Computed values

Within DFT (r2SCAN), PtGe2 (Fm-3m) (wavelength: 830, thickness: 10) is found to have a least plasma energy over polarisations of 6.23 eV, a ratio of the second-greatest to the greatest of the three principal plasma energies of 1, a reflectance at 830 nm of 59 %, a plasmonic quality −ε1/ε2 at 830 nm of 0.16, a lightness L* of 78 and a redness a* of -2.